r2SCAN gives Ti2P (space group I4/mmm) a width of hyperbolic range of 0.00 eV and a mean interband ε2 from 800 to 2500 nm of 38.
r2SCAN predicts that Sc2MgPd4Al (space group P4/mmm) has a width of hyperbolic range of 0.00 eV and a mean interband ε2 from 800 to 2500 nm of 24.
r2SCAN+rVV10 predicts that Sr4Ni3Bi8 (space group P-4m2) has a width of hyperbolic range of 0.00 eV and a mean interband ε2 from 800 to 2500 nm of 20.
r2SCAN gives P4 Sc5 Se1 (space group I4/m, no. 87) a width of hyperbolic range of 0.00 eV and a mean interband ε2 from 800 to 2500 nm of 3.1.